Calculated properties

MACE-MPA-0 (machine-learned potential) run on Rb2AsBr5 (I4mm) finished: unit cell volume (16 atoms) = 629.4 Å³